Q: What does DFT-r2SCAN give for hexagonal delafossite YCuO₂ (-1% biaxial strain parallel to (0001))?
A: The volume is 15.1 Å³ per atom.

Task: estimate the DFT-r2SCAN result for Li3Ce2ScSe6 in C2/m.
Answer: effective mass of electrons in the [101] direction 0.73 m0, electron effective mass along b 0.74 m0 and effective mass of electrons at an angle of 2° to [101̄] 1.1 m0

Q: What does DFT-r2SCAN give for Sc3Ni2Ge4 in C2/m?
A: The free-carrier plasma energy without interband screening is 2.87 eV, the smallest principal Drude plasma energy ħω_p is 1.95 eV, the energy of the lowest plasmon mode is 16.64 eV, the solar-weighted absorptance of an optically thick sample is 48 %, the T_lum (film thickness 10 nm) is 26 % and the width of the energy range where the principal components of Re ε differ in sign is 0.00 eV.

Q: What does DFT-r2SCAN give for orthorhombic CuCrSnS₄ in Imma, No. 74?
A: The average Cu vibrational frequency ωav is 119 cm⁻¹, the average Cr vibrational frequency ωav is 230 cm⁻¹, the average Sn vibrational frequency ωav is 141 cm⁻¹ and the average S vibrational frequency ωav is 270 cm⁻¹.

Task: estimate the DFT-r2SCAN result for Ta3Nb4Mo2 in C2/m.
Answer: Mo-site Vzz -2.20 ×10²¹ V/m², η of the EFG at Mo 0.31, abs(CQ) for Mo 1.17 MHz and highest Mo NQR frequency 0.345 MHz

Q: What does DFT-r2SCAN give for tetragonal LaAgOTe in P4/nmm, No. 129?
A: The mean force-constant self-term for Ag is 40 N/m, the mean force-constant self-term for La is 155 N/m, the mean force-constant self-term for O is 115 N/m and the mean force-constant self-term for Te is 83 N/m.

Q: What does DFT-r2SCAN give for rhombohedral Ag₂Cr₃SbS₈ in R3̄m, No. 166 (600 K)?
A: The κL,a is 2.2 W/(m K), the phonon thermal conductivity along b is 2.2 W/(m K) and the lattice thermal conductivity along the c axis is 2.0 W/(m K).

Q: What does DFT-r2SCAN give for AlGe in Imm2?
A: The interband imaginary permittivity ε″ at 3 eV is 20 and the interband imaginary permittivity ε″ at 5 eV is 8.2.

Q: What does DFT-PBEsol give for inverse Heusler Mn₂FeAl in F4̄3m, No. 216 (remark: doubtful)?
A: The θD from the mean sound velocity is 501.8 K.

Q: What does rVV10 give for HfSnPt2Se8 in P2/m (+1.2% uniaxial strain along [100])?
A: The lowest zone-center optical phonon frequency (negative if imaginary) is -58.24 cm⁻¹.

Task: estimate the DFT-r2SCAN result for Sb as a dilute alloying solute in orthorhombic Ir₃Si₄ in Pnma, No. 62 (remark: it replaces Si).
Answer: dissolution enthalpy under solute-saturated conditions 1.36 eV and relaxation volume ΔV_rel 9.6 Å³ per solute atom

Q: What does r2SCAN with HSE06 band edges give for an As-on-Ga antisite (As_Ga) in cubic Ga₄AsP₃ in P4̄3m, No. 215 (optimal growth conditions for forming the defect)?
A: The defect formation energy with EF halfway between the VBM and CBM is 1.89 eV.

Task: estimate the r2SCAN+rVV10 result for tetragonal Tl₅Te₂At in I4/mcm, No. 140.
Answer: mean Tl Bader volume 31.1 Å^3, mean Te Bader volume 39.2 Å^3 and mean At Bader volume 45.0 Å^3

Task: estimate the r2SCAN+D4+SOC result for triclinic C₁₈H₄Cl₄N₄S₄ in P1̄, No. 2 (remark: doubtful: it includes the strain energy of another functional's geometry).
Answer: enthalpy of formation 0.03 eV per atom

Task: estimate the DFT-HSE06 result for monoclinic EuSbF₈ in P2₁/m, No. 11.
Answer: calculated band gap Eg 4.64 eV

Task: estimate the DFT-r2SCAN result for orthorhombic LaScO₂Se in Cmcm, No. 63.
Answer: DOS effective mass md* of the conduction band 2.7 m0, Nc at 300 K 1.1e+20 per cm³, energy separation to the next conduction band 0.02 eV, mh* 0.75 m0, mh* (DOS) 3.9 m0 and NV (300 K) 1.9e+20 per cm³

Q: What does DFT-r2SCAN give for a-Al₂O₃ with a crystalline W₃YN₄ metal gate (remark: a learned potential made the glass; this method failed its lab check)?
A: The effective work function (EWF) is 3.602 eV.

Task: estimate the DFT-r2SCAN result for Sc6CrO12 in R-3.
Answer: ⟨q_Bader⟩(Sc) 2.11 e, ⟨q_Bader⟩(Cr) 2.33 e and ⟨q_Bader⟩(O) -1.25 e

Q: What does DFT-r2SCAN give for triclinic BaBiO(AsO₄) in P1̄, No. 2?
A: The band gap pressure coefficient is 47.4 meV/GPa, the calculated V(dE_g/dV) is -1.61 eV, the calculated aV (lowest direct gap) is -1.61 eV and the bulk modulus (K) is 34.0 GPa.

Task: estimate the PET-MAD-S 1.6 (machine-learned potential) result for a neutral Se interstitial in Hg6SSe5 in Cm (24-atom cell, from the pure elements).
Answer: defect formation energy 0.94 eV

Task: estimate the DFT-r2SCAN result for La3Zn3Si2 in Cmcm.
Answer: ρ 6.03 g cm⁻³, cohesive energy of the solid 3.75 eV per atom and electronic DOS g(EF) 0.501 per eV per atom

Task: estimate the DFT-PBEsol result for tetragonal Sr₄ZnAl in P4/mmm, No. 123.
Answer: lowest zone-center optical phonon frequency (negative if imaginary) 38.64 cm⁻¹, phonon-limited in-plane resistivity ρab at 300 K 34.84 micro-ohm cm, 300 K lattice-scattering resistivity along c 38.84 micro-ohm cm, λ 0.281 and electron MFP at 300 K 7.396 nm

Q: What does r2SCAN+rVV10 give for a-Si₀.₉₅Sr₀.₀₅O₀.₈₂N₀.₇₅ (remark: a learned potential made the glass)?
A: The harmonic cV at 100 K is 0.201 J/g·K, the harmonic cV at 150 K is 0.343 J/g·K, the harmonic cV at 200 K is 0.471 J/g·K, the harmonic cV at 250 K is 0.582 J/g·K, the harmonic cV at 300 K is 0.676 J/g·K and the harmonic cV at 400 K is 0.818 J/g·K.

Task: estimate the DFT-r2SCAN result for orthorhombic BaSr₂IrO₅ in Immm, No. 71.
Answer: elastic modulus c11 301 GPa, elastic modulus c12 52.1 GPa, elastic modulus c13 66.2 GPa, elastic modulus c22 204 GPa, elastic modulus c23 73.6 GPa and elastic modulus c33 229 GPa

Task: estimate the r2SCAN+rVV10 result for orthorhombic Pb₂HfS₄ in Pbam, No. 55.
Answer: mean Pb Bader volume 24.5 Å^3, mean Hf Bader volume 12.5 Å^3 and mean S Bader volume 27.4 Å^3

Task: estimate the DFT-r2SCAN result for Pd incorporated on the Pt sublattice (Pd_Pt) in rhombohedral Ti₂Pt₃Cu₃ in R32, No. 155 (sublattice concentration 1/12).
Answer: N(E) within ~0.4 eV of EF 0.389 states/eV per atom

Task: estimate the DFT-r2SCAN result for full-Heusler LuNi₂Sn.
Answer: magnetization M 0.00 μ_B/atom

Q: What does PBEsol+DMFT give for a (100)-oriented surface of orthorhombic MnAl in Pmma, No. 51 (21.3 Å thick layer)?
A: The long-time d-shell moment in the paramagnet (maximum over sites) is 2.835 Bohr magnetons and the maximum equal-time d-shell moment is 3.163 Bohr magnetons.

Q: What does PET-OMAD-S (machine-learned potential) give for tetragonal HfTi₃C₂N₂ in I4/mmm, No. 139?
A: The elastic constant C44 is 150.5 GPa, the νH is 0.222, the longitudinal wave velocity of the polycrystalline aggregate is 8.002 km/s, the vt (polycrystal) is 4.783 km/s and the θD from the mean sound velocity is 726.1 K.

Task: estimate the r2SCAN+rVV10 result for Tl2UO2Cl4 in C2/m.
Answer: calculated band gap Eg 2.13 eV

Task: estimate the DFT-r2SCAN result for orthorhombic Ni₂As in Cmc2₁, No. 36.
Answer: enthalpy of formation -0.24 eV per atom

Task: estimate the DFT-r2SCAN result for Gd3Os2O10 in P-1.
Answer: unscreened plasma frequency 0.51 eV, rms electron group velocity at EF 0.81 ×10⁵ m/s, ρλ 164 ×10⁻¹⁶ Ω m², smallest intraband plasma frequency 0.38 eV, maximum plasma energy ħω_p 0.69 eV and ρ × λ (best axis) 97.6 ×10⁻¹⁶ Ω m²